Computed values

| formula | symmetry | functional | remark | result |
|---|---|---|---|---|
| La4Al2O9 | P21/c | HSE | - | calculated smallest valence-to-conduction band separation at the same k-point 5.73 eV; calculated Eg (with SOC) 5.71 eV |
| TbNiNpO6 | P-31c | r²SCAN+U | 4f levels left out | calculated smallest valence-to-conduction band separation at the same k-point 0.92 eV; calculated Eg (with SOC) 0.66 eV |
| LuYO2(O2) | P3m1 | HSE | - | calculated smallest valence-to-conduction band separation at the same k-point 5.04 eV; calculated Eg (with SOC) 4.85 eV; mass density 6.86 g/cm³; signed distance to the hull of all other phases (positive above) 152 meV/atom |
| Ba3ScB9O18 | P63/m | r²SCAN | - | calculated smallest valence-to-conduction band separation at the same k-point 6.01 eV |